DFT results

MoOF (C2/m) was studied in r²SCAN+U+rVV10, where its formation energy relative to the convex hull equals 194 meV per atom and its density equals 5.73 g/cm3. Within r²SCAN+rVV10, a random solid solution of CdGeAsP (I4̄2d, tetragonal) is found to have a formation enthalpy of -0.14 eV per atom. GaTi₃₆O₁₈ (P3m1, trigonal) was studied in DFT (r2SCAN), where its shear modulus μ equals 118 GPa and its E-modulus equals 294 GPa. KBa₂MnCl₈ (P1̄, triclinic) was studied in r²SCAN+U+rVV10, where its magnitude of the Ba quadrupole coupling constant equals 39.9 MHz, its highest-frequency Ba NQR line equals 21.9 MHz, its zz component of the Mn electric-field-gradient tensor in its principal axis system equals -1.38 ×10²¹ V/m², its electric field gradient asymmetry η at the manganese nucleus equals 0.27, its magnitude of the Mn quadrupole coupling constant equals 11.0 MHz and its highest-frequency Mn NQR line equals 3.25 MHz. Within DFT (r2SCAN), La₂Ru₂Si₂B (C2/m, monoclinic) is found to have a shortest Ru–B distance of 1.97 Å, a shortest Ru–Si distance of 2.37 Å and a shortest La–B distance of 2.84 Å. Within DFT (r2SCAN), the (103) face of Gd₄Co₃Ga₁₆ (P4/mmm, tetragonal) is found to have a surface energy of 1.30 J/m^2. Bi-site Pr (PrBi) in pyrochlore Bi₂Pt₂O₇ (equilibrated with the crystal's decomposition phases) was studied in r²SCAN with HSE06 band edges, where its formation energy for EF in the middle of the band gap equals 0.01 eV. Within DFT (r2SCAN), Sr₂Zn₃ (Cmce, orthorhombic) is found to have an ε2^inter(0.5 eV) of 86, an ε2^inter(0.75 eV) of 52, an ε2^inter(1 eV) of 39, an ε2^inter(1.25 eV) of 30, an ε2^inter(1.5 eV) of 22 and an ε2^inter(2 eV) of 11. MnInGaF₆ (P312, trigonal) was studied in r²SCAN+U shifted to the HSE06 gap, where its long-wavelength limit of the optical refractive index n∞ equals 1.59, its optical dielectric constant equals 2.54, its index of refraction at 589 nm equals 1.63, its zero-frequency electronic birefringence Δn(0) equals 0.010, its refractive-index anisotropy at 589 nm equals 0.012 and its Abbe coefficient equals 25. Within DFT (r2SCAN), Pd₈SnGe₂ (C2/m, monoclinic) is found to have a ρ × λ (worst axis) of 19.2 ×10⁻¹⁶ Ω m². Within r²SCAN+rVV10, Cd₂Zn₃S₂Se₃ (R3m, rhombohedral) is found to have a V/N of 23.4 A^3/atom. Rb₃TeF (Pm3̄m, cubic) (+1% (001) biaxial strain) was studied in DFT (LDA), where its lowest zone-centre optic mode frequency (negative when imaginary) equals 48.94 cm-1. Within hybrid DFT (HSE06), orthorhombic Sb2Se3 (Pnma) (carriers: electrons) is found to have a minimum vertical separation between the two lowest conduction bands near the CBM (HSE06 without SOC, up to 5 eV) of 0.00 eV. Cs₄PbU₃S₁₂ (Im3̄m, cubic) was studied in r²SCAN+rVV10, where its zz component of the Cs electric-field-gradient tensor in its principal axis system equals 2.48 ×10²¹ V/m², its electric field gradient asymmetry η at the cesium nucleus equals 0.00, its magnitude of the Cs quadrupole coupling constant equals 0.206 MHz, its highest-frequency Cs NQR line equals 0.044 MHz and its zz component of the Pb electric-field-gradient tensor in its principal axis system equals 0.00 ×10²¹ V/m². CuV₂Se₂S₂ (F4̄3m, cubic) was studied in r²SCAN + spin-orbit coupling, where its spin contribution to the magnetization equals 0.28 T. Within DFT (r2SCAN), the (211) face of ZrTe₄ (I4₁/a, tetragonal) is found to have a surface ionization energy of 5.25 eV.